| Crystal | Symmetry | Theory | Volume-normalized absorption cross section of a small nanosphere in water (400–700 nm) [μm²/μm³] | Volume-normalized absorption cross section of a small nanosphere in water (700–1350 nm) [μm²/μm³] |
|---|---|---|---|---|
| Ca2RuRhSi2 | P-4m2 | r²SCAN | 21 | 5.4 |
| intermetallic Ta$_4$Mo$_5$ | I4/mmm | r²SCAN | 11 | 3.9 |